First-principles data

Q: What does DFT-r2SCAN give for CZr$_3$ (R-3m, no. 166)?
A: The energy above hull is 82 meV/atom, the cohesive energy is 6.64 eV/atom and the density is 6.28 g/cm³.

Task: estimate the r2SCAN+rVV10 result for CeRb$_2$S$_6$Sc$_2$ (C2/m, no. 12).
Answer: energy above hull 19 meV/atom, cohesive energy 5.02 eV/atom and density 3.29 g/cm³